compound & space group & functional & convex hull distance ΔE$_{hull}$ [meV/atom] & cohesive energy per atom [eV per atom] & ρ$_{calc}$ [g cm⁻³] & energy of formation including the spin-orbit interaction [eV per atom] \\
\hline
BaIn4Te7 & Pmn21 & r2SCAN+rVV10 & 45 & 3.22 & 5.55 & -0.685 \\